{"compound": "monoclinic calcium tungsten oxide (Ca2W3O8)", "space_group": "Cm", "method": "HSE06 + SOC", "intrinsic carrier conc. (T = 900 K) [cm^-3]": 6.4e+15}
{"compound": "monoclinic iron tantalum telluride (FeTaTe3)", "space_group": "P2_1/m", "system": "at 600 K", "method": "r2SCAN+rVV10", "100 × F_cubic/F_harmonic at classical thermal displacements": 26, "percentage share of four-phonon interactions in the scattering of heat-conducting phonons": 7, "percentage contribution of tunneling to thermal conductivity": 3}
{"compound": "tetragonal Y2PdGa7 intermetallic", "space_group": "P4mm", "method": "r²SCAN", "Y 4d projected DOS at the Fermi level (states/eV per Y atom)": 0.34, "Pd 4d projected DOS at the Fermi level (states/eV per Pd atom)": 0.11, "Ga 4s projected DOS at the Fermi level (states/eV per Ga atom)": 0.039, "Ga 4p projected DOS at the Fermi level (states/eV per Ga atom)": 0.15}
{"compound": "cubic NbFe4Sn intermetallic", "space_group": "F-43m", "method": "r²SCAN", "first-neighbor distance r(Fe–Fe) [Å]": 2.46, "distance between the nearest iron and tin atoms [Å]": 2.89, "distance between the nearest niobium and iron atoms [Å]": 2.89}